crystal; space group; theory; mean atomic volume [Å^3/atom]
Cd(OH)Br; P63mc; r²SCAN+rVV10; 16.0
CuAgCdGeS2Te2; P1; DFT (PBEsol); 24.7
BiCuO2; P63/mmc; DFT (r2SCAN); 17.2
SrZnSO5; C2/c; HISS; 10.8